Task: estimate the r2SCAN+SOC result for Cd3Hg2S8Zn3 (space group P3m1).
Answer: unit-cell volume 371.2 Å³, number of formula units Z 1 and volume per atom 23.20 Å³

Q: What does PET-OMAD-S (machine-learned potential) give for Ga4In3N7 (space group R3m)?
A: The unit-cell volume (hexagonal axes) is 551.3 Å³ and the number of formula units Z is 3.

Q: What does DFT (PBEsol) give for MoPtTe4 (space group P-3m1)?
A: The unit cell volume (6 atoms) is 148.0 Å³ and the volume per atom is 24.67 Å³.

Q: What does r2SCAN+rVV10 give for Rb4CdPu3S8 (space group R-3m)?
A: The unit cell volume (hexagonal axes, Z = 3) is 1318 Å³.

Task: estimate the DFT-LDA result for As2SSe2 (space group C2/m).
Answer: unit cell volume (Z = 4) 427.6 Å³

Q: What does DFT (PBEsol) give for Nb2NiRu6Ta3 (space group P4mm)?
A: The conventional cell volume (12 atoms) is 179.4 Å³.

Task: estimate the B1WC result for cristobalite-type AlO4P (space group I-4).
Answer: volume of the unit cell 191.2 Å³ and number of formula units Z 2

Task: estimate the DFT (PBE) result for AlB4P5 (space group R3m).
Answer: unit cell volume (hexagonal axes, 30 atoms) 398.7 Å³

Q: What does DFT-LDA give for matlockite (ClFPb) (space group P4/nmm)?
A: The unit-cell volume (Z = 2) is 113.5 Å³.

Task: estimate the DFT (PBEsol) result for BaSrY2Se6 (space group Cm).
Answer: unit cell volume 622.5 Å³, number of formula units Z 2 and volume per atom 31.12 Å³

Task: estimate the hybrid DFT (HSE06) result for La4Pd4SnZn3 (space group Pm).
Answer: unit cell volume (Z = 1) 268.9 Å³

Task: estimate the rVV10 result for Ga3SSeTe (space group Cm).
Answer: cell volume V 642.9 Å³ and number of formula units Z 4

Task: estimate the PET-MAD-S 1.6 (machine-learned potential) result for Ga2Te5 (space group I4/m).
Answer: volume of the unit cell 454.3 Å³ and number of formula units Z 2

Q: What does DFT (r2SCAN) give for Ag2C2O6Zn (space group C2/m)?
A: The unit cell volume (22 atoms) is 244.9 Å³.

Task: estimate the DFT (PBE) result for B2H3Ni8Y2 (space group P6mm).
Answer: cell volume (15 atoms) 160.8 Å³

Q: What does DFT (r2SCAN) give for CaFe2O4-type BaEr2O4?
A: The volume of the unit cell is 423.4 Å³, the number of formula units Z is 4 and the volume per atom is 15.12 Å³.